formula, space group, case, functional, SCPH atomic volume at 300 K using a machine learning interatomic potential [Å3/atom]
Cu2Mg5Cd3Cl18, P321, temperature: 300, "PET-OMAD, anharmonic (SCPH), at 300 K, on a structure that the potential relaxed and DFT didn't", 22.61